Simulation summary

We ran PET-MAD-S 1.6 (machine-learned potential) on Ge4Si7C in P3m1 (-0.75% biaxial strain in the (0001) plane) and found that its mean atomic volume is 19.1 A^3/atom.
We ran r²SCAN on BaGaON in Pca2_1, orthorhombic and found that its mean atomic volume is 16.2 A^3/atom.
When Ti2W3C2N3 in P-6m2, hexagonal is calculated with GGA-PBEsol, the minimum optical phonon frequency ω_min at the Γ point (imaginary modes negative) is 75.85 cm^-1, the basal-plane ρe-ph at 300 K is 46.44 μΩ·cm, the electron-phonon coupling parameter is 0.494 and the conduction-electron mean free path at 300 K is 3.254 nm.
We ran r²SCAN+rVV10 on CsLi2TaSe4 in Ama2, orthorhombic and found that its electron density-of-states effective mass is 2.2 m₀, its conduction band effective density of states Nc at 300 K is 8e+19 cm^-3, its gap to the next-higher conduction band is 0.00 eV, its mh is 1.3 m₀, its valence-band density-of-states effective mass is 1.3 m₀ and its hole effective density of states (Nv) at 300 K is 3.7e+19 cm^-3.
When Al2CrS4 in I-4, tetragonal is calculated with r²SCAN, the Curie-Weiss temperature θCW is -6.2 K.
We ran r²SCAN on La2ZnTiO6 in P21/c and found that its average QTAIM charge of La is 2.16 e, its average QTAIM charge of Zn is 1.36 e, its average QTAIM charge of Ti is 2.31 e and its average QTAIM charge of O is -1.33 e.
When MgScCu2 in Fm-3m, cubic is calculated with LDA (remark: doubtful: it includes the strain energy of another functional's geometry), the E_form is -0.21 eV atom⁻¹.
When double perovskite Ba2CaTeO6 (300 K) is calculated with r²SCAN, the wavenumber below which vibrational modes carry 50% of the heat current is 79 cm^-1 and the wavenumber below which vibrational modes carry 90% of the heat current is 264 cm^-1.
We ran r²SCAN+rVV10 on the (0001) surface plane of SrCu4As2 in R-3m, rhombohedral and found that its vacuum work function is 2.49 eV.
When PuCl2 in P-3m1 is calculated with r²SCAN+rVV10, the E_exf is 14.4 meV Å⁻², the exfoliation energy is 58 meV per atom and the monolayer ionization energy is 4.57 eV.
When Au3In2Bi in Cmcm, orthorhombic is calculated with r²SCAN, the plasma frequency is 5.40 eV, the root-mean-square Fermi velocity is 8.88 ×10⁵ m/s, the electrical resistivity times electron MFP is 15.9 ×10⁻¹⁶ Ω m², the min. plasma freq. is 4.99 eV, the ħω_p (max) is 5.66 eV and the product of resistivity and electron mean free path along the most favourable axis is 13.9 ×10⁻¹⁶ Ω m².
When Mg2CdO3 in P-3m1, trigonal is calculated with the RPA on formation and cohesion (on r²SCAN's orbitals), the formation energy E_f at the RPA level is -2.41 eV atom⁻¹ and the RPA cohesive energy is 4.26 eV atom⁻¹.
When holes in Cd(H2PO3)2·H2O in P-1 is calculated with r²SCAN+SOC, the S (600 K, doping 1e+18 cm⁻³) is 785 μV/K, the S (600 K, doping 1e+19 cm⁻³) is 586 μV/K, the S (600 K, doping 1e+20 cm⁻³) is 389 μV/K and the S (600 K, doping 1e+21 cm⁻³) is 196 μV/K.
When Ca3WO6 in P21/c is calculated with PET-OMat-S (machine-learned potential), the minimum optical phonon frequency ω_min at the Γ point (imaginary modes negative) is 78.89 cm^-1.
We ran r²SCAN on Sr2In7Si in P-4m2, tetragonal and found that its DOS at EF is 0.22 per eV per atom.
We ran r²SCAN on a neutral Ba vacancy in BaCaLa2Rh in P4/mmm (30-atom cell) and found that its D(E) averaged from about 0.4 eV below to about 0.4 eV above EF is 0.992 states/eV per atom.
We ran r²SCAN+U, an upper bound on ordered Mg0.4Zn0.6TiO3 in R-3, rhombohedral and found that its polar well depth is 0.0 meV per atom and its ferroelectric switching barrier is 0.0 meV per atom.
When C5H16Cl2MgO9P2 in P-1 is calculated with r²SCAN+rVV10 shifted to the HSE06 gap, the energy at which direct absorption first reaches 1 per micrometre is 6.66 eV, the calculated absorption onset relative to the band gap is 0.40 eV, the energy at which direct absorption first reaches 10 per micrometre is 7.32 eV, the direct optical absorption coefficient α at λ = 589 nm is 0.00 per μm and the theoretical maximum power conversion efficiency of a 0.5 μm thick solar cell from direct absorption is 0.0 %.
When ZnAlON in Pmc2_1, orthorhombic is calculated with r²SCAN (remark: signs depend on the cell's orientation), the linear electro-optic coefficient r33 is 2.19 pm/V, the linear electro-optic coefficient r42 is -0.89 pm/V, the linear electro-optic coefficient r23 is -0.84 pm/V, the linear electro-optic coefficient r13 is -0.37 pm/V and the linear electro-optic coefficient r51 is -0.06 pm/V.
We ran r²SCAN on PdAu2Ga3 in Pmc2_1, orthorhombic and found that its gallium 4p occupation number per atom is 2.1 and its DOS-weighted average of E − EF over occupied Ga 4p states is -4.21 eV.
We ran PET-OMat-S (machine-learned potential) on Mg2AuN in R-3m, rhombohedral and found that its elastic tensor component C44 is 26.33 GPa, its Poisson's ratio (Voigt–Reuss–Hill average) is 0.299, its longitudinal sound speed in the polycrystalline material is 4.276 km s⁻¹, its speed of sound (shear waves, polycrystal) is 2.289 km s⁻¹ and its θD from elastic constants is 309.3 K.
When Sr2Ir3Zn9 in C2/c, monoclinic is calculated with r²SCAN, the DOS(EF) (with SOC) is 0.42 per eV per atom.
We ran SevenNet-0 (machine-learned potential) on a S substitutional on Se in Sc2CuSe in P2_1/m, monoclinic (1 out of 8) and found that its substitutional energy is -0.43 eV.
We ran HSE on CaMgCo3O8 in Cm, monoclinic and found that its max. atomic spin moment ms is 0.928 Bohr magnetons.
When Ho5PdBi2 in Pnma, orthorhombic is calculated with r²SCAN+rVV10, the absolute value of the nuclear quadrupole coupling constant of bismuth is 138 MHz and the frequency of the uppermost Bi NQR line is 21.8 MHz.
When TiMn2Ga in Fm-3m (+2.4% biaxial strain in the (001) plane, other dimensions held) is calculated with r²SCAN (remark: doubtful), the net magnetic moment μ is 1.26 μB per atom.
We ran r²SCAN on ordered LiMg0.5Cd0.5 in Fm-3m, cubic (in the unit cell of Li2MgIn) and found that its D(E) averaged from about 0.2 eV below to about 0.2 eV above EF is 0.334 states/eV per atom, its average Fermi velocity is 10.46 10⁵ m/s, its orientationally averaged unscreened plasma frequency is 7.380 eV and its ⟨ρλ⟩ (orientational average) is 9.943 10⁻¹⁶ Ω m².
We ran r²SCAN+U on ordered Sr2CuW0.5Mo0.5O6 in P4/m, tetragonal and found that its zz component of the Mo electric-field-gradient tensor in its principal axis system is -3.03 ×10²¹ V/m², its Mo quadrupolar asymmetry parameter ηQ is 0.14, its absolute value of the nuclear quadrupole coupling constant of molybdenum is 1.61 MHz and its frequency of the uppermost Mo NQR line is 0.482 MHz.
When GaAsS4 in P2_1/c, monoclinic is calculated with r²SCAN+rVV10, the absolute value of the nuclear quadrupole coupling constant of arsenic is 7.08 MHz and the frequency of the uppermost As NQR line is 3.68 MHz.
We ran r²SCAN on Pu3V2N6 in I4/mmm, tetragonal and found that its abs(m_spin) on V (SOC) is 0.26 Bohr magnetons and its total spin moment M_spin with spin–orbit coupling (SOC) is 5.78 μB per formula unit.
When InPSe3S in P1, triclinic (300 K) is calculated with r²SCAN+rVV10, the lattice thermal conductivity (kL) is 2.3 W/m·K, the κ_lat without phonon-isotope scattering is 2.3 W/m·K, the κ_lat (grain size 100 nm) is 1.5 W/m·K, the thermal diffusivity of the lattice is 1.6 mm²/s, the CV is 1.40 MJ/(m³ K) and the heat-capacity-weighted relative anharmonic linewidth (% of phonon frequency) is 1.4.
When Ca2Pd5Cu2Ge in P4/mbm, tetragonal is calculated with r²SCAN, the zz component of the Ca electric-field-gradient tensor in its principal axis system is -1.46 ×10²¹ V/m², the Ca quadrupolar asymmetry parameter ηQ is 0.22, the absolute value of the nuclear quadrupole coupling constant of calcium is 1.44 MHz, the frequency of the uppermost Ca NQR line is 0.307 MHz, the zz component of the Cu electric-field-gradient tensor in its principal axis system is -5.50 ×10²¹ V/m² and the Cu quadrupolar asymmetry parameter ηQ is 0.65.